DFT results

triclinic Ni7PdSi8 in P-1 by r²SCAN → elastic modulus c11 318 GPa, elastic modulus c12 51.6 GPa, elastic modulus c13 158 GPa, elastic modulus c22 324 GPa, elastic modulus c23 163 GPa, elastic modulus c33 225 GPa
monoclinic CSZr in C2/m by the learned potential PET-MAD, at its own relaxed structure and not DFT's → equilibrium volume predicted by a machine-learned interatomic potential 18.05 Å³/atom, ML-potential energy of formation for structures optimised with the same potential -1.025 eV per atom, formation energy with respect to competing phases, with relaxations and energies from the same ML interatomic potential 270 meV per atom